DFT results

Calculations on FeMn4Ge3 (iron manganese germanide) (P4/mmm, No. 123) with HSEsol yield a DOS within ~0.2 eV of EF of 0.380 states/eV per atom, a spin polarization around the Fermi energy of -32.53 % and a largest atomic spin magnetic moment of 4.356 μB. With r2SCAN, we obtain for a two-dimensional structure of zirconium disulfide (ZrS2) an average two-dimensional elastic modulus E2D of 79.04 N/m. With PBEsol, we obtain for Mn2RhB2 (manganese rhodium boride) (Cmmm, No. 65) a magnetization M of 0.76 μB per atom. With r²SCAN + SOC, we obtain for holes in CaSeO3 (P21/c) a S at carrier concentration 1e+18 cm⁻³ and T = 600 K of 815 uV/K, a S at carrier concentration 1e+19 cm⁻³ and T = 600 K of 616 uV/K, a S at carrier concentration 1e+20 cm⁻³ and T = 600 K of 418 uV/K and a S at carrier concentration 1e+21 cm⁻³ and T = 600 K of 219 uV/K. With r²SCAN+rVV10, we obtain for NbAs2(20-1) (C2/m) on Xe(111) (Fm-3m), fit 3 a shortest interatomic distance across the interface of 3.85 Å and an interface dipole of 0.264 eV. Calculations on monolayer WSSe stacked on monolayer MoO3 with r²SCAN+rVV10 (remark: unreliable, as it has next to no gap) yield an areal binding energy of 13.94 meV Å⁻². With r2SCAN, we obtain for Mg2CdO3 (Cc) (at 300 K) a cutoff frequency for 50% of the phonon heat transport in 100 nm grains of 78 cm-1 and a cutoff frequency for 90% of the phonon heat transport in 100 nm grains of 285 cm-1. With r2SCAN, we obtain for In3NAsSb (P3m1, No. 156) a volume of 25.8 Å³ per atom. With r²SCAN+rVV10, we obtain for C11H11NO2 (P21, No. 4) an average Bader volume per C atom of 9.2 Å3, an average Bader volume per H atom of 6.0 Å3, an average Bader volume per O atom of 18.4 Å3 and an average Bader volume per N atom of 14.6 Å3. Calculations on InAlF6 (R-3) with r2SCAN yield an average Bader volume per In atom of 11.0 Å3, an average Bader volume per Al atom of 3.0 Å3 and an average Bader volume per F atom of 14.3 Å3. Calculations on Ca2MgZn4Si3 (P-4m2) with r2SCAN yield a real relative permittivity (n² − k²) at 633 nm of 12 and an imaginary relative permittivity (2nk) at 633 nm of 20. Calculations on the In0.6875Al0.3125As0.9375Sb0.0625/InAs heterojunction on InAs(110) with HSE06 + SOC yield a conduction-band offset (InAs minus In0.6875Al0.3125As0.9375Sb0.0625) of -0.296 eV, a valence-band offset (In0.6875Al0.3125As0.9375Sb0.0625 minus InAs) of -0.011 eV, a theoretical bandgap of In0.6875Al0.3125As0.9375Sb0.0625 of 0.607 eV and a theoretical bandgap of InAs of 0.300 eV.